Calculated properties

| formula | symmetry | case | functional | result | expt. |
|---|---|---|---|---|---|
| Ir₂Nb₅Ti | #115 | - | DFT (r2SCAN) | root mean square Fermi speed 0.45 ×10⁶ m/s; coupling weighted logarithmic mean phonon energy 20 meV; coupling weighted root mean square phonon energy 22 meV; lambda times mean square phonon energy 180 meV²; phonon energy below which half of lambda lies 20 meV; highest phonon energy 41 meV | - |
| CuPd₅Y₂ | #55 | - | DFT (r2SCAN) | field gradient Vzz (Cu) -3.61 ×10²¹ V/m²; field gradient's asymmetry (Cu) 0.45; quadrupole coupling size (Cu) 19.2 MHz; highest NQR line (Cu) 9.91 MHz | - |
| Ni(VO)2(PO4)2 | P21/c | at 300 K | r2SCAN+U | lattice thermal conductivity (a) 7.9 W/(m K); lattice thermal conductivity (b) 5.8 W/(m K); lattice thermal conductivity (c) 4.4 W/(m K) | - |
| CaCo2BP | I4mm | - | DFT (r2SCAN) | plasma frequency 3.45 eV; rms Fermi velocity 4.47 ×10⁵ m/s; resistivity times mean free path 18.9 ×10⁻¹⁶ Ω m²; lowest plasma frequency 3.18 eV; highest plasma frequency 3.94 eV; resistivity times mean free path along best axis 16.9 ×10⁻¹⁶ Ω m² | - |
| Te₂O₃F₂ | #2 | - | r2SCAN+rVV10 and r2SCAN | strongest infrared line 365 cm-1; strongest infrared line's intensity 888 km/mol; total infrared intensity 4923 km/mol; highest polar longitudinal frequency 797 cm-1 | - |
| PdBa₄SI₂ | #10 | - | hybrid DFT (HSE06) | sizes of the largest moments within atomic spheres (Ba) 0.10 μB | - |
| AlHfAu₂ | #225 | - | revPBE+D3 | lattice constant a 6.519 Å | a = 6.55 Å (Cu2AlMn type, from two-phase alloy of this nominal composition, X-ray powder diffraction) |
| HgAgTlCl₅ | #15 | - | r2SCAN+rVV10 | nearest neighbours (Ag–Cl) 2.46 Å; nearest neighbours (Hg–Cl) 2.47 Å; nearest neighbours (Tl–Cl) 3.20 Å | - |